First-principles data

HSE predicts that Sr2Pb2S2TeSe (space group Pm) has a calculated energy band gap of 2.27 eV.
the study of a defect (r²SCAN+rVV10, along one configuration coordinate) gives Ag replacing Cd (Ag_Cd) in ordered Mg0.8Cd0.2Te (space group I-4) a room-temperature linewidth of the acceptor emission band of 0.27 eV and a Huang-Rhys factor of the defect of 8.6.
r²SCAN gives the (10-10) surface plane of Y2O2(CN2) (space group P63/mmc) (outermost layer half a plane of CN2, subsurface YO, from the bulk band edges) a surface IP of 6.11 eV.
GGA-PBEsol gives SrIn2O4 (space group P21/m) a highest Γ-point phonon frequency of the simulation cell of 567.9 cm⁻¹.
r²SCAN+rVV10 predicts that NaMg4Ti (space group Pmma) has a net magnetic moment μ of 0.00 μB/atom.
r²SCAN predicts that CoNi15Al4 (space group P4/mmm) has a N(E_F) of 0.57 per eV per atom.
r²SCAN predicts that Y2Cd3Si2 (space group C2/m) has an average first-shell bond length around the Cd site of 3.054 Å.
r²SCAN gives Zr4Cu2S (space group C2/m) an interband part of Im ε(ω) at a photon energy of 3 eV of 11 and an interband part of Im ε(ω) at a photon energy of 5 eV of 7.5.
r²SCAN gives Ca2PdPt3 (space group R-3m) a DOS(E_F) (with SOC) of 0.66 per eV per atom.
r²SCAN gives O3-type NaCrS2 (at a temperature of 600 K) a phonon frequency below which 50% of the heat is carried of 108 cm⁻¹ and a phonon frequency below which 90% of the heat is carried of 235 cm⁻¹.
r²SCAN+rVV10 gives C9H13N4NdO9 (space group P-1) a B/G of 1.92, a longitudinal acoustic velocity of 4.92 km/s, a transverse elastic wave velocity v_t of 2.73 km/s, a mean acoustic wave velocity of 3.04 km/s, a Debye temp. of 436 K and a glass limit of κ_lat of 1.3 W/mK.
r²SCAN+rVV10 gives P6/mmm La10Si8O3(10-10) grown on C2/m ZnV2O6(10-1) (remark: this method failed a lab check: work of separation) a separation work of 2.44 J/m^2.
r²SCAN gives La2Pt5Ga3 (space group Ibam) a perceptual lightness L* of 74, a CIE 1976 a* coordinate of 8, a b* value of 1 and a C* (CIELAB color) of 8.
r²SCAN gives ordered Mg0.8Zn0.2Se (space group R3m) a bulk modulus B of 52 GPa.
r²SCAN predicts that YAl3N4 (space group Cm) (at a temperature of 300 K) has a median mean free path of heat-carrying phonons of 59 nm, a v_median of heat-carrying phonons of 3.9 km/s and a median relaxation time τ of the heat carriers of 15 ps.
GGA-PBEsol gives In2VF6 (space group C2/m) (spins antiparallel between neighbouring (010) planes) a largest on-site spin moment of 1.023 Bohr magnetons and a relative energy vs. FM start of 8.73 meV per V atom.
MACE-MPA-0 (machine-learned potential) gives FeCo3B2 (space group Fmm2) a bulk modulus B of 235 GPa.
r²SCAN gives Sc2NiOs3 (space group R-3m) a reflectance (λ = 450 nm) of 62 %, a reflectance (λ = 550 nm) of 65 %, a reflectance (λ = 633 nm) of 64 % and a reflectance (λ = 650 nm) of 65 %.
GGA-PBEsol predicts that In8Bi7P (space group F-43m) has a bulk modulus B of 38 GPa.
r²SCAN predicts that FeTa3S6 (space group P6322) has a Fe spin moment magnitude (with SOC) of 3.20 Bohr magnetons and a net spin moment with SOC of 3.46 μB per formula unit.
r²SCAN+rVV10 predicts that amorphous Sn29In28Al25Zn18 oxide (remark: a learned potential made the glass; this method failed its lab check; its conductivities tend to be low) has a thermal conductivity (Allen-Feldman, 600 K) of 0.926 W/mK.
r²SCAN gives Sc2ZrNbN4 (space group P2/m) a number of electrons in occupied 3d states per Sc atom of 1.5, an occupied Sc 3d band centre relative to E_F of -4.18 eV, a number of electrons in occupied 4d states per Zr atom of 2.3, an occupied Zr 4d band centre relative to E_F of -4.50 eV, a number of electrons in occupied 4d states per Nb atom of 3.4 and an occupied Nb 4d band centre relative to E_F of -3.99 eV.
r²SCAN gives TaFe6Ge6 (space group P6/mmm) a rigidity modulus of 90 GPa and a Young modulus of 224 GPa.
r²SCAN+rVV10 gives amorphous Se0.65Ge0.22In0.13 (remark: a learned potential made the glass; this method failed its lab check; its conductivities tend to be low) a thermal conductivity (Allen-Feldman, 600 K) of 0.166 W/mK.
r²SCAN predicts that YbB2O4Cl (space group P-1) has a net magnetic moment μ of 0.12 μB/atom.
r²SCAN + SOC predicts that n-type conduction in DyCuGe (space group P63mc) (remark: The undoped crystal's own electrons and holes change the coefficient by 10 μV/K or more up to 10²¹ per cm³ at 300 K, up to 10²¹ at 600 K and up to 10²¹ at 900 K, and the second set's often at heavier doping and lower temperature too. Those values hang on the overlap, and on giving electrons and holes the same relaxation time. r2SCAN can close a real gap. In the DFT code and without spin-orbit coupling, HSE06 gives these bands no gap) has a Seebeck coefficient at 900 K and a carrier concentration of 1e+18 cm⁻³ of -29 μV K⁻¹, a Seebeck coefficient at 900 K and a carrier concentration of 1e+19 cm⁻³ of -29 μV K⁻¹, a Seebeck coefficient at 900 K and a carrier concentration of 1e+20 cm⁻³ of -31 μV K⁻¹ and a Seebeck coefficient at 900 K and a carrier concentration of 1e+21 cm⁻³ of -41 μV K⁻¹.
PET-OMAD-S (machine-learned potential) gives YPd2Ag4 (space group I4/mmm) a C44 of 24.94 GPa, a Voigt-Reuss-Hill Poisson ratio ν_VRH of 0.382, a polycrystalline P-wave velocity of 4.055 km/s, an aggregate shear-wave velocity V_S of 1.771 km/s and an elastic-constant Debye temperature T_D of 228.2 K.
r²SCAN gives HfZr7Fe2Ni2As4 (space group Cm) a mean density of states in a window of roughly ±0.4 eV centred on E_F of 0.712 states/eV per atom and a mixing energy relative to Zr4FeNiAs2 and Hf4FeNiAs2 in the Pm structure of -3.592 meV atom⁻¹.
r²SCAN + SOC predicts that electrons in MgAu2F8 (space group P21/c) has a Seebeck coefficient at 900 K and a carrier concentration of 1e+18 cm⁻³ of -799 μV K⁻¹, a Seebeck coefficient at 900 K and a carrier concentration of 1e+19 cm⁻³ of -601 μV K⁻¹, a Seebeck coefficient at 900 K and a carrier concentration of 1e+20 cm⁻³ of -402 μV K⁻¹ and a Seebeck coefficient at 900 K and a carrier concentration of 1e+21 cm⁻³ of -202 μV K⁻¹.
r²SCAN + SOC gives In2AlP3 (space group I-4m2) an intrinsic thermopower at 900 K with a scattering rate proportional to the density of states of -853 μV K⁻¹.
r²SCANh gives ZnSc2O4 spinel a ΔE_f of -3.22 eV/atom.
r²SCAN gives FeSi4P4 (space group P1) an E above hull of 0.0 meV atom⁻¹, a cohesion energy of 4.36 eV/atom and a mass density of 3.39 g/cm3.